Calculated properties

1. Sr2Zn3Al5 [#72]: DFT-r2SCAN C44 53.2 GPa, C55 48.5 GPa, C66 48.6 GPa
2. ScPS4 [P-1]: r²SCAN+rVV10 C45 1.5 GPa, C46 -1.9 GPa, C56 1.6 GPa
3. HfFe2P2 [P-3m1]: DFT-r2SCAN C11 213 GPa, C12 78.2 GPa, C13 77.7 GPa, C33 274 GPa, C44 90.8 GPa, C14 26.4 GPa
4. Zr2(PO4)2(SO4) [Cc]: DFT-r2SCAN C11 163 GPa, C12 86.2 GPa, C13 65.8 GPa, C22 163 GPa, C23 65.5 GPa, C33 61.9 GPa
5. BaRu2Si2 [#70]: DFT-r2SCAN C44 53.9 GPa, C55 64.7 GPa, C66 50.6 GPa
6. RbLa2C6O6N6Cl [#176]: DFT-r2SCAN C11 166 GPa, C12 60.8 GPa, C13 25.0 GPa, C33 60.7 GPa, C44 10.5 GPa
7. Sr2La2MgRu3O12 [#1]: DFT-r2SCAN C44 73.4 GPa, C55 76.3 GPa, C66 89.7 GPa, C14 -0.9 GPa, C15 6.9 GPa, C16 1.2 GPa
8. KCeF4 [Pnma]: r²SCAN+U C11 102 GPa, C12 49.3 GPa, C13 45.6 GPa, C22 129 GPa, C23 35.9 GPa, C33 76.9 GPa
9. LiCaBO3 [Pbca]: DFT-r2SCAN C11 170 GPa, C12 50.9 GPa, C13 50.0 GPa, C22 221 GPa, C23 64.9 GPa, C33 129 GPa
10. CuRhVS4 [#74]: DFT-r2SCAN C44 40.6 GPa, C55 36.9 GPa, C66 36.2 GPa
11. Ba2TiTe4 [#11]: r²SCAN+rVV10 C46 -3.0 GPa
12. Sr3In4Ge2 [C2/m]: DFT-r2SCAN C11 72.0 GPa, C12 31.5 GPa, C13 10.5 GPa, C22 84.4 GPa, C23 26.1 GPa, C33 89.3 GPa
13. La4Mn3Sb8 [#121]: r²SCAN+rVV10 C11 120 GPa, C12 27.1 GPa, C13 41.7 GPa, C33 73.8 GPa, C44 41.6 GPa, C66 33.1 GPa
14. Ba8As3P2 [#10]: r²SCAN+rVV10 C46 6.6 GPa
15. V2CuGa [P4/mmm]: DFT-r2SCAN C11 166 GPa, C12 148 GPa, C13 96.8 GPa, C33 268 GPa, C44 122 GPa, C66 98.0 GPa
16. Sc4Ni3Si [Pmm2]: DFT-r2SCAN C11 102 GPa, C12 95.3 GPa, C13 80.7 GPa, C22 147 GPa, C23 95.1 GPa, C33 136 GPa
17. Ti2FeNiBi2 [#122]: DFT-r2SCAN C11 190 GPa, C12 47.6 GPa, C13 47.3 GPa, C33 191 GPa, C44 49.7 GPa, C66 45.5 GPa
18. SrAlGe [#187]: DFT-r2SCAN C11 127 GPa, C12 43.6 GPa, C13 20.1 GPa, C33 71.8 GPa, C44 37.7 GPa
19. C20H26CoF8N4O10 [#2]: r²SCAN+rVV10 C11 17.8 GPa, C12 13.8 GPa, C13 11.0 GPa, C22 37.8 GPa, C23 17.4 GPa, C33 38.4 GPa
20. PdTeSe3 [#2]: r²SCAN+rVV10 C44 21.8 GPa, C55 7.9 GPa, C66 4.8 GPa, C14 0.3 GPa, C15 -0.7 GPa, C16 -2.6 GPa
21. Zr5Sn3 [#193]: DFT-r2SCAN C11 201 GPa, C12 101 GPa, C13 45.7 GPa, C33 213 GPa, C44 54.4 GPa
22. C16H16CaO5S [Cmc21]: r²SCAN+rVV10 C11 13.7 GPa, C12 9.0 GPa, C13 9.8 GPa, C22 24.8 GPa, C23 9.2 GPa, C33 25.4 GPa
23. Ca3Ga2Si2 [#71]: DFT-r2SCAN C44 30.4 GPa, C55 44.0 GPa, C66 41.6 GPa
24. BaLaAg5Al5 [#47]: DFT-r2SCAN C11 153 GPa, C12 48.9 GPa, C13 52.7 GPa, C22 126 GPa, C23 52.1 GPa, C33 126 GPa